[r2SCAN] TiGeF6 in R3: ΔEf = -3.07 eV per atom
[r2SCAN] Hf10NiSnSb4 in I422: ΔEf = -0.52 eV per atom
[r2SCAN] ScNiIn in Pmma: ΔEf = -0.53 eV per atom
[r2SCAN] BiSbTe3 in C2/m (remark: doubtful: it includes the strain energy of another functional's geometry): ΔEf = -0.20 eV per atom
[r2SCAN+SOC] Ba3PtPd8 in R-3m (remark: doubtful: it includes the strain energy of another functional's geometry): ΔEf = -0.54 eV per atom
[r2SCAN+rVV10] La2IBr5 in Pm: ΔEf = -2.20 eV per atom
[r2SCAN+D3(BJ)-ATM] NaCaAt3 in P6_3/mmc: ΔEf = -1.51 eV per atom
[PBEsol] Ba2LaRhO6 in C2/m: ΔEf = -2.38 eV per atom
[r2SCAN+U+rVV10] In3Cr2Cl9 in P6_3/mmc: ΔEf = -1.23 eV per atom
[optPBE-vdW] MnAl2 in P4/mmm: ΔEf = -0.24 eV per atom
[BEEF-vdW] TaNbRu4Rh2 in P4/mmm: ΔEf = -0.30 eV per atom
[r2SCAN] Ru2PtZn6 in I4/mmm: ΔEf = -0.14 eV per atom
[TPSS] InGaSb2 in P-4m2 (remark: doubtful: it includes the strain energy of another functional's geometry): ΔEf = -0.08 eV per atom
[r2SCAN] Ag3Zn in P6_3/mmc: ΔEf = -0.01 eV per atom
[r2SCAN] Zr3MoSi4O16 in Pmm2: ΔEf = -3.13 eV per atom
[r2SCAN] RbLaTiO4 in P4/nmm: ΔEf = -3.23 eV per atom